Calculations on monoclinic Sr3Mg7Pt4 (No. 12) with r²SCAN yield an energy above the convex hull of 34 meV atom⁻¹, a cohesive energy of 3.53 eV atom⁻¹, a DOS at the Fermi level of 0.43 per eV per atom, a bare Sommerfeld coefficient of 14.0 mJ/(mol K²), a theoretical density of 6.30 g cm⁻³ and a formation energy E_f calculated with spin–orbit coupling (SOC) of -0.641 eV atom⁻¹. Calculations on monoclinic MnTaO4 (No. 12) with r2SCAN+U yield a vibrational contribution to the entropy at 50 K of 7.2 J/(mol K), a vibrational contribution to the entropy at 100 K of 27.0 J/(mol K), a vibrational contribution to the entropy at 200 K of 73.2 J/(mol K), a vibrational contribution to the entropy at 298 K of 113.4 J/(mol K), a vibrational contribution to the entropy at 600 K of 202.2 J/(mol K) and a vibrational contribution to the entropy at 1000 K of 274.8 J/(mol K). Calculations on Ca2InSn (P21/m) with r²SCAN yield an energy above the convex hull of 18 meV atom⁻¹, a cohesive energy of 3.14 eV atom⁻¹, a DOS at the Fermi level of 0.37 per eV per atom, a bare Sommerfeld coefficient of 3.52 mJ/(mol K²), a theoretical density of 4.23 g cm⁻³ and a formation energy E_f calculated with spin–orbit coupling (SOC) of -0.684 eV atom⁻¹. With r²SCAN, we obtain for tetragonal FeNi12Al3 (No. 123) an energy above the convex hull of 0.0 meV atom⁻¹, a cohesive energy of 4.81 eV atom⁻¹, a DOS at the Fermi level of 0.49 per eV per atom, a bare Sommerfeld coefficient of 18.6 mJ/(mol K²) and a theoretical density of 7.98 g cm⁻³. With PBEsol+DMFT, we obtain for orthorhombic Hf3MoC4 (No. 65) a γel of 7.872 mJ/(mol K²). With r²SCAN, we obtain for orthorhombic AgPdO2 (No. 47) a lowest zone-centre optic mode frequency (negative when imaginary) of 112.6 cm^-1, an isotropically averaged linear thermal expansion coefficient (TEC) at 300 K of 5.948 ppm/°C, a mean Gruneisen parameter ⟨γ⟩ (300 K) of 0.939, a constant-pressure heat capacity at 300 K of 82.76 J/(mol K) and an entropy at 298.15 K of 97.04 J/(mol K). Calculations on tetragonal Sr2LaGaO (No. 123) with r2SCAN+rVV10 yield an energy above the convex hull of 50 meV atom⁻¹, a cohesive energy of 4.24 eV atom⁻¹, a DOS at the Fermi level of 0.20 per eV per atom, a bare Sommerfeld coefficient of 2.40 mJ/(mol K²) and a theoretical density of 5.17 g cm⁻³. Calculations on Mg3HfNi8Ga4 (Pm-3m) with r2SCAN, harmonic yield an upper bound over lower bound of the lowest forbidden phonon frequency range (DFT-r2SCAN, 1 if there is none) of 1.39, a DFT-r2SCAN zero point energy of 33.2 meV atom⁻¹ and a r²SCAN-calculated S_vib at 298 K of 515 J/(mol K). Calculations on tetragonal GdYZr2Sb2 (No. 107) with r2SCAN+rVV10 yield an energy above the convex hull of 8 meV atom⁻¹, a cohesive energy of 5.31 eV atom⁻¹, a DOS at the Fermi level of 0.67 per eV per atom, a bare Sommerfeld coefficient of 9.42 mJ/(mol K²), a theoretical density of 7.34 g cm⁻³ and a formation energy E_f calculated with spin–orbit coupling (SOC) of -0.951 eV atom⁻¹. With r²SCAN, we obtain for orthorhombic NiRhSi (No. 62) an energy above the convex hull of 0.0 meV atom⁻¹, a cohesive energy of 5.64 eV atom⁻¹, a DOS at the Fermi level of 0.63 per eV per atom, a bare Sommerfeld coefficient of 4.47 mJ/(mol K²) and a theoretical density of 8.81 g cm⁻³. With r²SCAN, we obtain for Ag4InF8 (R-3m) an energy above the convex hull of 127 meV atom⁻¹, a cohesive energy of 3.20 eV atom⁻¹, a DOS at the Fermi level of 0.43 per eV per atom, a bare Sommerfeld coefficient of 13.4 mJ/(mol K²) and a theoretical density of 5.19 g cm⁻³. Calculations on NaInSe2 (R-3m) with r²SCAN yield a vibrational contribution to the entropy at 50 K of 20.0 J/(mol K), a vibrational contribution to the entropy at 100 K of 60.8 J/(mol K), a vibrational contribution to the entropy at 200 K of 120.0 J/(mol K), a vibrational contribution to the entropy at 298 K of 158.0 J/(mol K), a vibrational contribution to the entropy at 600 K of 226.4 J/(mol K) and a vibrational contribution to the entropy at 1000 K of 277.2 J/(mol K).